First-principles data

Q: What does Boltzmann equation in r2SCAN give for YbPo [No. 225] (remark: without scattering by electrons)?
A: The max-to-min anisotropy ratio of the phonon thermal conductivity at 300 K from r²SCAN BTE calculations is 1.00, the lattice thermal conductivity along the least conductive direction at 300 K (BTE, r2SCAN) is 9.45 W/(m·K) and the average lattice thermal conductivity at 300 K (r2SCAN) is 9.5 W/(m·K).